Computed values

Q: What does MACE-MPA-0 (machine-learned potential) give for AlGa2InO6 in Cm?
A: The cell volume (20 atoms) is 228.9 Å³.

Q: What does DFT-r2SCAN give for GaScMg in Pnma?
A: The unit cell volume is 240.1 Å³ and the number of formula units Z is 4.

Task: estimate the PBE+D3(BJ) result for Al2TeSe in R3m.
Answer: unit cell volume (hexagonal axes) 327.7 Å³, number of formula units Z 3 and volume per atom 27.31 Å³

Task: estimate the DFT-PBEsol result for Sc5Sb4Se in I4/m.
Answer: unit cell volume 469.7 Å³ and number of formula units Z 2

Q: What does DFT-r2SCAN give for TaTi2MgLiC2O3 in P63mc?
A: The cell volume is 204.2 Å³, the number of atoms in the cell is 20 and the volume per atom is 10.21 Å³.

Q: What does DFT-PBEsol give for Zn4Au4Sr5BaAs8 in C2/m?
A: The unit cell volume is 1044 Å³ and the number of formula units Z is 2.

Q: What does DFT-HSE06 give for AlTi in Cmcm?
A: The unit cell volume (Z = 4) is 129.7 Å³.

Task: estimate the r2SCAN+rVV10 result for VTlRb2Se4 in I-42m.
Answer: cell volume (Z = 2) 506.2 Å³ and volume per atom 31.64 Å³

Task: estimate the r2SCAN+rVV10 result for gamma-Li3PS4.
Answer: volume of the conventional unit cell (16 atoms) 309.6 Å³ and volume per atom 19.35 Å³

Task: estimate the DFT-r2SCAN result for Ga3MnMg2 in R-3m.
Answer: cell volume (hexagonal axes) 304.6 Å³ and number of formula units Z 3

Q: What does DFT-PBEsol give for BeGeSb2 in I-42d?
A: The cell volume V (16 atoms) is 400.5 Å³.

Q: What does DFT-r2SCAN give for triclinic Mg2B2O5?
A: The volume of the conventional unit cell (Z = 2) is 170.6 Å³ and the volume per atom is 9.480 Å³.

Q: What does r2SCAN+rVV10 give for ZnOsSc2 in Fm-3m?
A: The volume of the conventional unit cell (16 atoms) is 272.2 Å³.

Q: What does DFT-PBEsol give for D022 Al3Ti?
A: The cell volume is 124.6 Å³ and the number of atoms in the cell is 8.

Q: What does B3LYP give for spinel MnFe2O4 in Fd-3m?
A: The conventional cell volume (56 atoms) is 629.4 Å³.

Task: estimate the SCAN result for HgS in I-4m2.
Answer: cell volume (4 atoms) 103.4 Å³